Computed values

the cubic AgAlCaY (110) surface [F-43m, No. 216] (film 12.8 angstroms in thickness) was studied in GGA-PBEsol, where its calculated band-gap energy equals 0.00 eV.

the laurionite-type HIOSr (010) surface (film 4.2 angstroms in thickness) was studied in GGA-PBEsol, where its CBM depth below vacuum equals 1.90 eV.

cubic C6Cs2FeN6Ni [Fm-3m, No. 225] (300 K) was studied in r²SCAN, where its C_V per unit volume equals 1.78 MJ/(m³ K).

1L-GaTe/hafnium ditelluride was studied in r²SCAN+rVV10, where its unrelaxed W_sep equals 0.243 J/m², its sheet-to-surface distance equals 3.61 Å, its contact work function equals 4.89 eV and its vacuum level with the sheet relative to that without it equals -0.108 eV.

Within HSE, trigonal ordered In0.5Al0.5N [P3m1, No. 156] is found to have a calculated smallest direct band-gap energy E_g,dir of 2.16 eV, a calculated E_g (with SOC) of 2.15 eV, a density ρ of 5.49 g/cm3 and a formation energy with respect to competing phases of 166 meV atom⁻¹. In experiments on In0.5Al0.5N (alloy, wurtzite, P63mc), the optical gap is 2.56 eV (film, sputtered on sapphire, degenerate n-type 10^20-10^21 cm-3, Burstein-Moss shifted).

Interstitial oxygen (O_{i}) in triclinic La2O7Si2 [P1, No. 1] (at the defect's most favorable μ limit) was studied in r²SCAN with HSE06 band edges (remark: further charges may be stable), where its formation energy in the +2 charge state with the Fermi level at the valence band maximum equals 1.15 eV, its formation energy in the +1 charge state with the Fermi level at the valence band maximum equals 1.64 eV, its formation energy in the 0 charge state with the Fermi level at the valence band maximum equals 2.52 eV, its formation energy in the -1 charge state with the Fermi level at the valence band maximum equals 5.47 eV and its formation energy in the -2 charge state with the Fermi level at the valence band maximum equals 8.26 eV.

Within r²SCAN + spin-orbit coupling, electrons in CaCuScSe3 [P21/m] (remark: The undoped crystal's own electrons and holes change the coefficient by 10 μV/K or more up to 10¹⁸ per cm³ at 600 K and up to 10¹⁹ at 900 K, and the second set's often at heavier doping and lower temperature too. Those values hang on the gap, and on giving electrons and holes the same relaxation time. r2SCAN usually makes a gap too narrow. HSE06 gives these bands a gap of 1.21 eV) is found to have a thermopower at 900 K for a doping level of 1e+18 cm⁻³ of -138 uV/K, a thermopower at 900 K for a doping level of 1e+19 cm⁻³ of -298 uV/K, a thermopower at 900 K for a doping level of 1e+20 cm⁻³ of -206 uV/K and a thermopower at 900 K for a doping level of 1e+21 cm⁻³ of -60 uV/K.

Within r²SCAN, cubic Bi12O20Y [I23, No. 197] (remark: has imaginary modes) is found to have a minimum phonon frequency (negative if imaginary) of -33 cm-1.

tetragonal B2CErRh2 [I4/mmm, No. 139] was studied in r²SCAN, where its cell volume per atom equals 12.1 Å^3/atom.

LaAu2ZnGa2 [P-3m1] was studied in OFR2, where its cell volume per atom equals 19.5 Å^3/atom.

The (11-20) surface of Ga2Al2NP3 [R3m] (9.2 Å film) was studied in r²SCAN, where its ⟨d_NN⟩ equals 2.140 Å, its distance between the top and bottom atomic planes of the slab equals 8.226 Å and its minimum interatomic distance equals 1.801 Å.

hexagonal LaLuO3 [P-6m2, No. 187] was studied in r²SCAN+D3(BJ), where its wavenumber of the lowest-lying optical phonon at the Brillouin zone centre (negative if imaginary) equals 83.13 cm-1, its mean electronic dielectric constant ε_∞ equals 3.446, its isotropically averaged refractive index n(λ → ∞) equals 1.856 and its optical birefringence (extraordinary minus ordinary) equals 0.242.